Simulation summary

| compound | space group | functional | result |
|---|---|---|---|
| U3N5 | P21/c | r2SCAN | cell volume V (Z = 8) 919.7 Å³ |
| Ga₂BP₃ | Cm | r2SCAN | volume of the unit cell (Z = 4) 410.8 Å³ |
| SnAsPS | Pmn2₁ | r²SCAN+rVV10 | unit cell volume (8 atoms) 184.0 Å³ |
| HfFeSi | Pnma | r2SCAN | unit cell volume (Z = 4) 178.4 Å³ |